formula; method; unit cell volume [Å³]; number of formula units Z
Ruddlesden–Popper Sr3Fe2O5F2; DFT (r2SCAN); 321.6; 2